Computed values

DFT-r2SCAN run on trititanium aluminide (No. 59) finished: volume of the unit cell = 133.6 Å³, number of formula units Z = 2
DFT-PBEsol run on Zr4CoNiPt2 (No. 6) finished: volume of the unit cell = 139.3 Å³, number of atoms in the cell = 8
DFT-r2SCAN run on Sr3Mg3Pt5TiO18 (No. 149) finished: volume of the unit cell (30 atoms) = 416.7 Å³
DFT-r2SCAN run on ordered Cd0.25Zn0.75Se0.5Te0.5 (No. 6) finished: volume of the unit cell (8 atoms) = 216.9 Å³
DFT-PBEsol run on PbCaZrRuO6 (No. 216) finished: volume of the unit cell = 512.9 Å³, number of atoms in the cell = 40
vdW-DF3-opt1 run on Sn2Se (No. 194) finished: volume of the unit cell (Z = 2) = 157.1 Å³
DFT-HSE06 run on Hf4Ta4SiGe3 (No. 38) finished: volume of the unit cell = 435.4 Å³, number of formula units Z = 2
DFT (LDA) run on SrSn3Se4 (Pm-3m) finished: volume of the unit cell = 212.6 Å³, number of atoms in the cell = 8, volume per atom = 26.58 Å³
DFT-r2SCAN run on KYTe2 (No. 166) finished: volume of the unit cell (hexagonal axes) = 428.4 Å³, number of formula units Z = 3
r²SCAN+rVV10 run on PdInTe4 (No. 10) finished: volume of the unit cell (Z = 1) = 162.3 Å³, volume per atom = 27.05 Å³
DFT-r2SCAN run on beta-diplatinum silicide finished: volume of the unit cell (9 atoms) = 131.0 Å³, volume per atom = 14.56 Å³
DFT-HSE06 run on Hf2CoPtGe2 (P3m1) finished: volume of the unit cell = 98.69 Å³, number of formula units Z = 1
r²SCAN+SOC run on TiCu2Al (Fm-3m) finished: volume of the unit cell (Z = 4) = 213.9 Å³
DFT-PBEsol run on YZn5 (No. 191) finished: volume of the unit cell (6 atoms) = 97.48 Å³
DFT-PBEsol run on Ba2OTe (No. 129) finished: volume of the unit cell = 251.1 Å³, number of formula units Z = 2
r²SCAN+rVV10 run on NaSbTeO6 (Pnn2) finished: volume of the unit cell (Z = 2) = 224.5 Å³